Calculated properties

Q: What does r²SCAN give for Bi2Ca4O (I4/mmm)?
A: The density is 5.33 g/cm³, the energy above competing phases is -59 meV/atom and the cohesive energy is 3.98 eV/atom.

Task: estimate the r²SCAN result for amorphous Fe74B20Al6 (remark: a learned potential made the glass).
Answer: density 7.015 g/cm³, mean coordination 12.135, mean bond length 2.477 Å and formation energy -0.015 eV/atom

Task: estimate the r²SCAN result for Al8Fe3 (C2/c).
Answer: density 4.27 g/cm³, energy above competing phases 10 meV/atom, cohesive energy 4.11 eV/atom and states at Fermi level 0.25 per eV per atom

Task: estimate the r²SCAN result for SnPdMg (F-43m).
Answer: density 6.63 g/cm³, energy above competing phases -7 meV/atom, cohesive energy 3.56 eV/atom and states at Fermi level 0.42 per eV per atom